Calculated properties

At the r²SCAN level, BaGd₂O₃ (C2/m) shows a unit-cell volume (12 atoms) of 196.5 Å³. According to r2SCAN+D3(BJ), In2TeSe (P2/m) has a unit-cell volume of 264.2 Å³ and a number of atoms in the cell of 8.